Simulation summary

PbZn3Hg2S5Se (Cm); PBEsol; conventional cell volume 555.8 Å³; number of formula units Z 2; volume per atom 23.16 Å³
orthorhombic PtRhNiAl₃ (Cmmm); PBEsol; unit cell volume (24 atoms) 313.6 Å³; volume per atom 13.07 Å³